Computed values

Y4Ni3Al (space group Pmm2) was studied in r²SCAN, where its elastic stiffness constant C11 equals 88.5 GPa, its elastic stiffness constant C12 equals 63.2 GPa, its elastic stiffness constant C13 equals 58.6 GPa, its elastic stiffness constant C22 equals 99.7 GPa, its elastic stiffness constant C23 equals 66.1 GPa and its elastic stiffness constant C33 equals 98.7 GPa.

Within r2SCAN+rVV10, TeOF2 (space group P21) is found to have an elastic stiffness constant C46 of -5.7 GPa.

Within r²SCAN, Al22Mo5 (space group Fdd2) is found to have an elastic stiffness constant C11 of 306 GPa, an elastic stiffness constant C12 of 70.9 GPa, an elastic stiffness constant C13 of 70.4 GPa, an elastic stiffness constant C22 of 233 GPa, an elastic stiffness constant C23 of 67.1 GPa and an elastic stiffness constant C33 of 251 GPa.

Within r²SCAN, Sn2ScY (space group Pmc2_1) is found to have an elastic stiffness constant C11 of 128 GPa, an elastic stiffness constant C12 of 37.4 GPa, an elastic stiffness constant C13 of 58.3 GPa, an elastic stiffness constant C22 of 132 GPa, an elastic stiffness constant C23 of 43.4 GPa and an elastic stiffness constant C33 of 110 GPa.

Within r²SCAN, Mo2V6Nb (space group C2/m) is found to have an elastic stiffness constant C44 of 32.4 GPa, an elastic stiffness constant C55 of 50.9 GPa, an elastic stiffness constant C66 of 34.9 GPa, an elastic stiffness constant C15 of 32.9 GPa, an elastic stiffness constant C25 of 3.0 GPa and an elastic stiffness constant C35 of -21.2 GPa.

Within r²SCAN, In2Pt9Mo (space group P4/mmm) is found to have an elastic stiffness constant C11 of 320 GPa, an elastic stiffness constant C12 of 194 GPa, an elastic stiffness constant C13 of 192 GPa, an elastic stiffness constant C33 of 307 GPa, an elastic stiffness constant C44 of 94.0 GPa and an elastic stiffness constant C66 of 105 GPa.

Sr4CoIr3O12 (space group P-1) was studied in r2SCAN+U, where its elastic stiffness constant C11 equals 248 GPa, its elastic stiffness constant C12 equals 133 GPa, its elastic stiffness constant C13 equals 128 GPa, its elastic stiffness constant C22 equals 227 GPa, its elastic stiffness constant C23 equals 109 GPa and its elastic stiffness constant C33 equals 300 GPa.

CH8CuN2O5P2 (space group C2/c) was studied in r2SCAN+rVV10, where its elastic stiffness constant C46 equals 2.6 GPa.

CsCl-type BeTi was studied in r²SCAN, where its elastic stiffness constant C11 equals 192 GPa, its elastic stiffness constant C12 equals 99.6 GPa and its elastic stiffness constant C44 equals 123 GPa.

GaCu2LaCa2O7 (space group P1) was studied in r²SCAN, where its elastic stiffness constant C11 equals 240 GPa, its elastic stiffness constant C12 equals 83.9 GPa, its elastic stiffness constant C13 equals 75.3 GPa, its elastic stiffness constant C22 equals 226 GPa, its elastic stiffness constant C23 equals 77.0 GPa and its elastic stiffness constant C33 equals 183 GPa.

Within r²SCAN, Ag4RhY5 (space group P4/mmm) is found to have an elastic stiffness constant C11 of 116 GPa, an elastic stiffness constant C12 of 62.1 GPa, an elastic stiffness constant C13 of 60.4 GPa, an elastic stiffness constant C33 of 113 GPa, an elastic stiffness constant C44 of 29.2 GPa and an elastic stiffness constant C66 of 32.1 GPa.

UPb2Na2S6 (space group C2/m) was studied in r2SCAN+rVV10, where its elastic stiffness constant C11 equals 75.2 GPa, its elastic stiffness constant C12 equals 35.7 GPa, its elastic stiffness constant C13 equals 15.4 GPa, its elastic stiffness constant C22 equals 81.8 GPa, its elastic stiffness constant C23 equals 19.3 GPa and its elastic stiffness constant C33 equals 35.3 GPa.

C20H24Cl2N8Ru (space group I4) was studied in r2SCAN+rVV10, where its elastic stiffness constant C11 equals 24.1 GPa, its elastic stiffness constant C12 equals 8.4 GPa, its elastic stiffness constant C13 equals 7.3 GPa, its elastic stiffness constant C33 equals 14.6 GPa, its elastic stiffness constant C44 equals 3.4 GPa and its elastic stiffness constant C66 equals 2.7 GPa.

L10 CdPd was studied in r²SCAN, where its elastic stiffness constant C11 equals 186 GPa, its elastic stiffness constant C12 equals 83.3 GPa, its elastic stiffness constant C13 equals 115 GPa, its elastic stiffness constant C33 equals 160 GPa, its elastic stiffness constant C44 equals 69.3 GPa and its elastic stiffness constant C66 equals 41.7 GPa.

Within r2SCAN+rVV10, C10H20Br2GeS4 (space group P2/c) is found to have an elastic stiffness constant C11 of 18.7 GPa, an elastic stiffness constant C12 of 7.2 GPa, an elastic stiffness constant C13 of 10.2 GPa, an elastic stiffness constant C22 of 18.7 GPa, an elastic stiffness constant C23 of 9.4 GPa and an elastic stiffness constant C33 of 14.3 GPa.

Fe4GeO8 (space group C2/m) was studied in r2SCAN+U, where its elastic stiffness constant C44 equals 77.4 GPa, its elastic stiffness constant C55 equals 51.8 GPa, its elastic stiffness constant C66 equals 67.2 GPa, its elastic stiffness constant C15 equals -25.8 GPa, its elastic stiffness constant C25 equals -7.3 GPa and its elastic stiffness constant C35 equals -10.1 GPa.

Within r²SCAN, In3Pd2Sr2 (space group C2/m) is found to have an elastic stiffness constant C44 of 44.7 GPa, an elastic stiffness constant C55 of 24.7 GPa, an elastic stiffness constant C66 of 21.3 GPa, an elastic stiffness constant C15 of 0.8 GPa, an elastic stiffness constant C25 of 0.3 GPa and an elastic stiffness constant C35 of 16.6 GPa.

Within r2SCAN+rVV10, La6SbAs3Se2 (space group C2/m) is found to have an elastic stiffness constant C46 of 22.0 GPa.

Ga2Pd7Sc (space group I4/mmm) was studied in r²SCAN, where its elastic stiffness constant C11 equals 205 GPa, its elastic stiffness constant C12 equals 123 GPa, its elastic stiffness constant C13 equals 128 GPa, its elastic stiffness constant C33 equals 196 GPa, its elastic stiffness constant C44 equals 52.9 GPa and its elastic stiffness constant C66 equals 70.8 GPa.

Hf2ON2 (space group P1) was studied in r²SCAN, where its elastic stiffness constant C11 equals 373 GPa, its elastic stiffness constant C12 equals 148 GPa, its elastic stiffness constant C13 equals 153 GPa, its elastic stiffness constant C22 equals 374 GPa, its elastic stiffness constant C23 equals 156 GPa and its elastic stiffness constant C33 equals 366 GPa.

Within r²SCAN, SmPd2Si2 (space group I4/mmm) is found to have an elastic stiffness constant C11 of 216 GPa, an elastic stiffness constant C12 of 71.7 GPa, an elastic stiffness constant C13 of 115 GPa, an elastic stiffness constant C33 of 225 GPa, an elastic stiffness constant C44 of 74.6 GPa and an elastic stiffness constant C66 of 49.2 GPa.

Fe3MnTe4 (space group Cm) was studied in r²SCAN, where its elastic stiffness constant C44 equals 15.9 GPa, its elastic stiffness constant C55 equals 19.5 GPa, its elastic stiffness constant C66 equals 11.5 GPa, its elastic stiffness constant C15 equals -1.0 GPa, its elastic stiffness constant C25 equals 0.4 GPa and its elastic stiffness constant C35 equals -1.5 GPa.

CsCl-type InRh was studied in r²SCAN (remark: elastically unstable), where its elastic stiffness constant C11 equals 161 GPa, its elastic stiffness constant C12 equals 179 GPa and its elastic stiffness constant C44 equals 87.0 GPa.

ZrMn2Sr3O9 (space group P-3m1) was studied in r2SCAN+U, where its elastic stiffness constant C11 equals 332 GPa, its elastic stiffness constant C12 equals 101 GPa, its elastic stiffness constant C13 equals 105 GPa, its elastic stiffness constant C33 equals 307 GPa, its elastic stiffness constant C44 equals 121 GPa and its elastic stiffness constant C14 equals -5.5 GPa.